First-principles data

Task: estimate the r2SCAN+rVV10 result for C<sub>4</sub>H<sub>8</sub>N<sub>16</sub>O<sub>2</sub> (P-1).
Answer: splitting of the top two valence bands 0.01 eV

Task: estimate the r2SCAN+rVV10 result for As1 In3 Te4 Zn1 (P1).
Answer: splitting of the top two valence bands 0.01 eV

Task: estimate the r2SCAN+rVV10 result for Br6 In1 Mg1 Rb1 (P-31c).
Answer: splitting of the top two valence bands 0.00 eV

Q: What does r2SCAN+rVV10 give for CH<sub>5</sub>NaO<sub>6</sub>P<sub>2</sub> (P2<sub>1</sub>/c)?
A: The splitting of the top two valence bands is 0.00 eV.

Q: What does r2SCAN+rVV10 give for C<sub>3</sub>H<sub>12</sub>Ag<sub>2</sub>Br<sub>2</sub>N<sub>6</sub>S<sub>3</sub> (P2/c)?
A: The splitting of the top two valence bands is 0.00 eV.

Q: What does r2SCAN+rVV10 give for Sn(CH<sub>3</sub>)<sub>2</sub>(SCN)<sub>2</sub> (Pmmn)?
A: The splitting of the top two valence bands is 0.00 eV.

Task: estimate the r2SCAN+rVV10 result for C<sub>10</sub>H<sub>17</sub>N<sub>3</sub>O<sub>6</sub> (P-1).
Answer: splitting of the top two valence bands 0.60 eV

Q: What does r2SCAN+rVV10 give for C<sub>8</sub>H<sub>2</sub>O<sub>3</sub>Br<sub>2</sub> (P-1)?
A: The splitting of the top two valence bands is 0.26 eV.